Calculated properties

compound, symmetry, system, method, CBM effective mass [m_e]
Sn2NbCl8, "C2/m, No. 12", -, r2SCAN+rVV10, 3.30
La3LuS4F4, Imm2, -, r2SCAN+D4, 0.48
Pd3P2S8, "P-3m1, No. 164", -, r2SCAN+rVV10, 1.30
CsBrCl2, R-3m, -, PBEsol, 0.89
Li3Ca2TaSe6, C2/m, -, r2SCAN, 0.98
C15H14N4O, "P21, No. 4", -, r2SCAN+rVV10, 5.80
RbY(SeO3)Cl2, "P-1, No. 2", -, r2SCAN, 5.90
SrB2O4, "Cccm, No. 66", in the CaB2O4 lattice, r2SCAN-L, 0.97
Ga6PAs5, C2, +1% uniaxial strain along [100], r2SCAN, 0.06
BiInSe3, "R3m, No. 160", -, HSE06+D3, 0.18
Ag5GaCl8, "I-4, No. 82", -, r2SCAN+rVV10, 0.50
MgB4O5(OH)4·7H2O, P-1, -, r2SCAN+rVV10, 0.58
LaScO3, P21/m, -, LDA, 0.76
Rb2WBr5Cl, "Fmm2, No. 42", -, r2SCAN+U+rVV10, 1.50
Li3BrCl2, Fdd2, -, r2SCAN, 0.49
PtSO4, "P42/m, No. 84", -, r2SCAN, 6.90